{"formula": "Cs2TiPo3", "sg": "Cmcm", "xc": "r²SCAN+rVV10", "unit cell volume [Å³]": 1062, "number of formula units Z": 4, "volume per atom [Å³]": 44.26}
{"formula": "Cs2GeSnCl6", "sg": "P4/mmm", "xc": "DFT-PBE", "unit cell volume [Å³]": 335.7, "number of formula units Z": 1, "volume per atom [Å³]": 33.57}
{"formula": "TiIr2Ga", "sg": "I4/mmm", "xc": "r²SCAN+SOC", "unit cell volume [Å³]": 114.5, "number of atoms in the cell": 8}
{"formula": "TlGaSeTe", "sg": "P3m1", "xc": "PBE+D3(BJ)", "unit-cell volume (16 atoms) [Å³]": 482.4}
{"formula": "SrThZn4Si4", "sg": "P4/mmm", "xc": "r²SCAN+rVV10", "cell volume [Å³]": 183.7, "number of atoms in the cell": 10}
{"formula": "SrAg2", "sg": "Imma", "xc": "PET-OMat-S (machine-learned potential)", "unit cell volume [Å³]": 316.7, "number of atoms in the cell": 12}
{"formula": "BaCuZnGa", "sg": "R3m", "xc": "DFT-r2SCAN", "cell volume (hexagonal axes) [Å³]": 282.1, "number of formula units Z": 3, "volume per atom [Å³]": 23.51}
{"formula": "V2O3(SeO4)2", "sg": "C2/c", "xc": "DFT-r2SCAN", "unit cell volume [Å³]": 782.4, "number of formula units Z": 4, "volume per atom [Å³]": 13.04}
{"formula": "MgTa3S6", "sg": "P6322", "xc": "DFT-r2SCAN", "conventional cell volume (20 atoms) [Å³]": 375.0, "volume per atom [Å³]": 18.75}
{"formula": "NiTe2", "sg": "Pa-3", "xc": "DFT-r2SCAN", "conventional cell volume (Z = 4) [Å³]": 270.8, "volume per atom [Å³]": 22.57}
{"formula": "NbMoSe4", "sg": "Cm", "xc": "r²SCAN+D3(BJ)-ATM", "unit cell volume [Å³]": 255.6, "number of atoms in the cell": 12}
{"formula": "ordered Hf2Zr1.5Ti1.5Rh", "sg": "R-3m", "xc": "DFT-PBEsol", "cell volume (hexagonal axes) [Å³]": 681.5, "number of atoms in the cell": 36}
{"formula": "gamma′-AlPt3", "xc": "DFT-HSE06", "volume of the conventional unit cell [Å³]": 58.38, "number of formula units Z": 1}
{"formula": "Mg3In2N", "sg": "R-3m", "xc": "DFT-r2SCAN", "unit-cell volume (hexagonal axes) [Å³]": 338.4, "number of atoms in the cell": 18}
{"formula": "Ba7H12At2", "sg": "P-6", "xc": "DFT-r2SCAN", "unit-cell volume [Å³]": 454.6, "number of formula units Z": 1, "volume per atom [Å³]": 21.65}
{"formula": "Ba3Zr2Te2S5", "sg": "I4/mmm", "xc": "r²SCAN+rVV10", "volume of the unit cell (24 atoms) [Å³]": 689.3}